Simulation summary

Within r2SCAN with spin–orbit coupling, Sr6P3N in No. 148 (remark: The undoped crystal's own electrons and holes change the coefficient by 10 μV/K or more up to 10¹⁸ per cm³ at 900 K, and the second set's often at heavier doping and lower temperature too. Those values hang on the gap, and on giving electrons and holes the same relaxation time. r2SCAN usually makes a gap too narrow; The holes are so heavy that they may hop rather than move in bands, which the calculation assumes) is found to have an undoped electrical conductivity over relaxation time along the a axis at 900 K of 0.0089 ×10¹⁸ per Ω m s and an intrinsic c-axis conductivity per unit relaxation time (σc/τ) at T = 900 K of 0.0094 ×10¹⁸ per Ω m s. Mg2AuBi in No. 123 was studied in r²SCAN, where its volume per atom equals 22 A^3/atom. SrCa3IrO6 in No. 5 was studied in r²SCAN, where its Sr-projected ⟨ωph⟩ equals 153 cm-1, its Ca-projected ⟨ωph⟩ equals 213 cm-1, its Ir-projected ⟨ωph⟩ equals 190 cm-1 and its O-projected ⟨ωph⟩ equals 382 cm-1. Within HSE, Na on Zn's site next to a vacancy of S in zinc-blende ZnS in F-43m is found to have an association energy (EF at the VBM, energy released on pairing) of 1.41 eV, an association energy (EF at midgap, energy released on pairing) of 1.28 eV, an association energy (EF at the CBM, energy released on pairing) of 0.33 eV and an association energy (neutral defects, energy released on pairing) of 2.43 eV.